Calculated properties

NaI(110) [Fm-3m] with a Na2S(110) [Fm-3m] overlayer | r²SCAN+rVV10 | interface separation energy 0.643 J m⁻² | shortest interatomic distance across the interface 2.66 Å | interface dipole (ID) -0.0415 eV